Computed values

Formula & Space group & Theory & Remark & Result \\
\hline
orthorhombic BaCa$_{3}$N$_{2}$Sb$_{2}$Sr$_{2}$ & Fmmm & DFT (PBEsol) & - & unit cell volume 1019 Å³; number of formula units Z 4 \\
rhombohedral Ag$_{4}$Au & R$\bar{3}$m & EAM (force field) & - & unit cell volume (hexagonal axes) 254.5 Å³; number of formula units Z 3 \\
tetragonal B$_{8}$N$_{24}$NaSr$_{23}$ & P4/mmm & DFT (r2SCAN) & - & unit cell volume 977.8 Å³; number of atoms in the cell 56; volume per atom 17.46 Å³ \\
CsTa3Te3 & P21/m & r²SCAN+rVV10 & - & unit cell volume (14 atoms) 429.7 Å³ \\
cubic bismuth monotelluride & F$\bar{4}$3m & OFR2 & - & unit cell volume (8 atoms) 358.7 Å³ \\
cubic Cu$_{2}$MnZn & Fm$\bar{3}$m & DFT (r2SCAN) & - & unit cell volume 204.2 Å³; number of formula units Z 4; volume per atom 12.76 Å³ \\
orthorhombic AgAlB$_{4}$ & Immm & PBEsol+D3 & - & unit cell volume 110.5 Å³; number of formula units Z 2 \\
rhombohedral antimony selenoiodide & R$\bar{3}$m & rev-vdW-DF2 & - & unit cell volume (hexagonal axes) 588.8 Å³; number of formula units Z 6; volume per atom 32.71 Å³ \\
Ge9C7 & P3m1 & GFN1-xTB (tight binding) & doubtful: it relaxed to a cell whose proportions differ from the given one's by over 8% & unit cell volume (16 atoms) 230.7 Å³ \\
trigonal C$_{3}$Ge$_{3}$Si$_{5}$Zr & P3m1 & DFT (r2SCAN) & - & unit cell volume (12 atoms) 179.2 Å³ \\
AlZr4N5 & P3m1 & DFT (r2SCAN) & - & unit cell volume 119.3 Å³; number of formula units Z 1 \\
tetragonal AgAs$_{2}$Te$_{2}$Y$_{3}$ & P$\bar{4}$m2 & PET-MAD-S 1.6 (machine-learned potential) & - & unit cell volume 251.7 Å³; number of formula units Z 1 \\
MnP-type platinum monogermanide & - & MACE-MPA-0 (machine-learned potential) & - & unit cell volume (Z = 4) 134.2 Å³ \\
orthorhombic Co$_{3}$Ta & Fmmm & PET-OMat-S (machine-learned potential) & - & unit cell volume 195.5 Å³; number of formula units Z 4 \\
trigonal ordered In$_{0.5}$Al$_{0.5}$N & P3m1 & DFT-LDA & - & unit cell volume 50.11 Å³; number of atoms in the cell 4 \\
Zr8CN2 & C2/m & DFT (r2SCAN) & - & unit cell volume 395.9 Å³; number of formula units Z 2 \\
orthorhombic BSSe$_{2}$Y$_{4}$ & Cmmm & DFT (PBEsol) & - & unit cell volume 345.1 Å³; number of atoms in the cell 16 \\
rhombohedral scandium oxide & R$\bar{3}$c & DFT (PBEsol) & - & unit cell volume (hexagonal axes) 347.2 Å³; number of formula units Z 6 \\
orthorhombic Ir$_{3}$O$_{8}$Ru & Immm & r²SCAN+rVV10 & - & unit cell volume 251.5 Å³; number of atoms in the cell 24 \\
monoclinic GePbSn$_{2}$ & C2 & PET-OMat-S (machine-learned potential) & - & unit cell volume 280.0 Å³; number of atoms in the cell 8 \\
C14 Laves phase GdOs$_{2}$ & - & DFT (r2SCAN) & - & unit cell volume (Z = 4) 217.1 Å³ \\
trigonal HfIn$_{5}$Pt$_{3}$ & P3m1 & DFT (r2SCAN) & - & unit cell volume (9 atoms) 195.9 Å³ \\
wurtzite ZnO & P63mc & r²SCAN+rVV10 & - & unit cell volume (Z = 2) 47.00 Å³ \\
La2NiIr & Cm & DFT (PBEsol) & - & unit cell volume 213.8 Å³; number of atoms in the cell 8 \\
triclinic AuCs$_{2}$Cu$_{3}$F$_{11}$ & P1 & r²SCAN+U & - & unit cell volume (17 atoms) 290.4 Å³ \\
orthorhombic neodymium gallate & - & DFT (r2SCAN) & - & unit cell volume (20 atoms) 231.4 Å³ \\
monoclinic Nb$_{6}$V & C2/m & MACE-MPA-0 (machine-learned potential) & - & unit cell volume (Z = 2) 246.6 Å³ \\
tetragonal Cr$_{2}$O$_{6}$Re & P4$_{2}$/mnm & r²SCAN+U & - & unit cell volume (Z = 2) 184.9 Å³ \\
tetragonal Hf$_{2}$LaO$_{6}$Rb & P4/mmm & MACE-MPA-0 (machine-learned potential) & - & unit cell volume 141.7 Å³; number of atoms in the cell 10; volume per atom 14.17 Å³ \\
tetragonal CdF$_{4}$Rb$_{2}$ & I4/mmm & hybrid DFT (HSE06) & - & unit cell volume 276.8 Å³; number of formula units Z 2 \\
monoclinic Br$_{2}$Cl$_{6}$PuTl$_{3}$ & C2/m & r²SCAN+rVV10 & - & unit cell volume (24 atoms) 776.9 Å³ \\
orthorhombic CuP$_{3}$Si$_{2}$ & Imm2 & hybrid DFT (HSE06) & - & unit cell volume 215.4 Å³; number of atoms in the cell 12 \\